Simulation summary

r2SCAN meta-GGA predicts that orthorhombic SrCaSnN [Cmcm] has an elastic constant (C11) of 96.8 GPa, an elastic constant (C12) of 27.8 GPa, an elastic constant (C13) of 32.2 GPa, an elastic constant (C22) of 58.1 GPa, an elastic constant (C23) of 38.5 GPa and an elastic constant (C33) of 107 GPa. r2SCAN+rVV10 shifted to the HSE06 gap predicts that orthorhombic Zr2IBr5 [Amm2] has an onset of direct absorption at 10 per μm of 1.30 eV and an efficiency of an ideal solar cell 0.5 μm thick by direct absorption of 20.7 %. PET-OMat-S (machine-learned potential) gives tetragonal Ru2Co2PtNi [P4/mmm] a lowest optical phonon at the zone centre (negative if imaginary) of 99.12 cm⁻¹. r2SCAN meta-GGA predicts that LaPt2SnSi [P4/nmm] has a resistivity times mean free path along worst axis of 23.3 ×10⁻¹⁶ Ω m². r2SCAN+rVV10 gives a (110)-oriented surface of vacancy-ordered double perovskite cesium chloroplatinate (outermost layer 2 Cl, subsurface Cs2PtCl2) a calculated gap at face of 1.94 eV. rVV10 predicts that monoclinic Mg8Te3Se5 [Cm] has a density of 3.414 g/cm³, a mean distance to the nearest neighbour of 2.627 Å, a lattice constant b of 9.030 Å and a mean distance from the Mg site to its first shell of neighbours of 2.806 Å. r2SCAN meta-GGA gives hexagonal ScTi5 [P-62m] a plasma frequency of 2.69 eV, a rms Fermi velocity of 2.54 ×10⁵ m/s, a resistivity times mean free path of 18.3 ×10⁻¹⁶ Ω m², a lowest plasma frequency of 2.55 eV, a highest plasma frequency of 2.76 eV and a resistivity times mean free path along best axis of 17.4 ×10⁻¹⁶ Ω m². SCAN0 gives trigonal La3LuS6 [P3m1] a calculated band gap of 3.89 eV.